Simulation summary

formula	space group	functional	powder-averaged static d [pm/V]	largest static d for like polarisations [pm/V]
LiTlHPO3	P3	r2SCAN, static, by perturbation theory	3.82	5.71
LiHB₂O₄	P1, no. 1	r2SCAN, static, by perturbation theory	0.89	1.30